First-principles data

TaNi3 (space group P21/m) by BLYP -> spin moment per Ni atom 0.00 μB
FKNb$_2$O$_6$Sr (space group Immm), negative charge carriers (e⁻) by r2SCAN+SOC -> thermoelectric power (TEP) at 300 K with doping of 1e+18 per cubic centimetre -530 μV K⁻¹, thermoelectric power (TEP) at 300 K with doping of 1e+19 per cubic centimetre -333 μV K⁻¹, thermoelectric power (TEP) at 300 K with doping of 1e+20 per cubic centimetre -144 μV K⁻¹, thermoelectric power (TEP) at 300 K with doping of 1e+21 per cubic centimetre -21 μV K⁻¹
HfTi2C (space group Cmmm), (130) surface by RPBE -> DFT-RPBE adsorption energy E$_{ads}$ of H -1.15 eV
Ag$_3$Ba$_6$Ni (space group P2$_1$/c) by r2SCAN meta-GGA -> zz component of the Ni electric-field-gradient tensor in its principal axis system -1.37 ×10²¹ V/m², Ni-site field-gradient asymmetry parameter 0.58, unsigned quadrupole coupling constant (QCC) of Ni 5.38 MHz, highest nuclear quadrupole resonance frequency of nickel 2.84 MHz
In$_2$SeTe$_2$ (space group Cc) by the Wannier-Mott model (on r2SCAN's masses and permittivity) (remark: by the Wannier-Mott model) -> computed exciton binding energy E$_b$ accounted for in the optical band gap 0.02 eV
Al$_3$La$_3$PdSi$_2$ (space group P$\bar{6}$2m) by HSE06 hybrid DFT -> electronic DOS in a window of about ±0.2 eV centered on the Fermi energy 0.410 states/eV per atom
FeIrMoSn (space group R3m) by PBEsol+DMFT -> largest persistent d-electron local moment in the paramagnet 2.444 μB, max. instantaneous d moment 2.694 μB, quasiparticle mass enhancement 1/Z 2.076
AuBi$_2$Pd$_2$ (space group Immm) by r2SCAN meta-GGA -> Pd 4d PDOS per atom integrated over occupied states 9.4, E$_F$-referenced center of mass of the occupied Pd 4d partial DOS -2.93 eV, Au 5d PDOS per atom integrated over occupied states 9.7, E$_F$-referenced center of mass of the occupied Au 5d partial DOS -4.36 eV, Bi 6s PDOS per atom integrated over occupied states 1.9, E$_F$-referenced center of mass of the occupied Bi 6s partial DOS -10.87 eV
C$_4$Ta$_2$VW (space group Cmmm) by HSE06 hybrid DFT -> computed band gap 0.00 eV
Sc5PTe5 (space group C2/m) by HSE06 hybrid DFT -> computed band gap 0.00 eV
Sr4SnSe5 (space group I4), electrons by HSE06+SOC -> thermoelectric power (TEP) at 900 K with doping of 1e+18 per cubic centimetre -690 μV K⁻¹, thermoelectric power (TEP) at 900 K with doping of 1e+19 per cubic centimetre -492 μV K⁻¹, thermoelectric power (TEP) at 900 K with doping of 1e+20 per cubic centimetre -293 μV K⁻¹, thermoelectric power (TEP) at 900 K with doping of 1e+21 per cubic centimetre -92 μV K⁻¹
ZnGeAsP (space group R3m) by r2SCAN meta-GGA -> B$_0$ 70 GPa
CuGaTeS (space group Cc) by HSE06 hybrid DFT -> strong-absorption edge at α = 10 × 10⁴ cm⁻¹ 2.483 eV, optical reflectance for 589 nm light 29.71 %, n at 589 nm 3.385, extinction coefficient k at 589 nm 0.183, n at 193 nm 2.345, extinction coefficient k at 193 nm 2.034
ZnO(10$\bar{1}$0) with a NbZn$_3$ overlayer by r2SCAN meta-GGA -> interfacial energy per unit area (γ$_{int}$) 1.47 J m⁻²
La$_3$Mg$_4$Sn$_4$ (space group Immm) by r2SCAN meta-GGA -> average net Bader charge per La atom 1.34 e, average net Bader charge per Mg atom 1.43 e, average net Bader charge per Sn atom -2.44 e
Nb2Mo2C3 (space group C2/m) by r2SCAN meta-GGA -> elastic constant C$_{11}$ 388 GPa, elastic constant C$_{12}$ 141 GPa, elastic constant C$_{13}$ 182 GPa, elastic constant C$_{22}$ 470 GPa, elastic constant C$_{23}$ 120 GPa, elastic constant C$_{33}$ 459 GPa